Simulation summary

HSE06+D3 predicts that CuSnP (R3m) has a cell volume V (hexagonal axes) of 1290 Å³ and a number of formula units Z of 24. r²SCAN predicts that RbBiO3 (R-3) has a cell volume (hexagonal axes) of 551.4 Å³ and a number of formula units Z of 6. r²SCAN gives Ta3B (Cmcm) a volume of the conventional unit cell of 234.9 Å³ and a number of atoms in the cell of 16. optPBE-vdW gives Rb2AgZrOF5 (I4mm) a unit cell volume (Z = 2) of 375.1 Å³ and a volume per atom of 18.76 Å³. HSE03 predicts that Pt5Au (P4/mmm) has a cell volume of 93.45 Å³ and a number of atoms in the cell of 6. PET-OMat-S (machine-learned potential) gives TiSi2 (Fm-3m) a volume of the unit cell of 209.4 Å³ and a number of atoms in the cell of 12. MACE-MPA-0 (machine-learned potential) predicts that HfSn3O8 (P2) has a unit-cell volume of 148.2 Å³ and a number of atoms in the cell of 12. GGA-PBEsol gives Mn2PtNi5 (P4/mmm) a unit cell volume (8 atoms) of 91.81 Å³.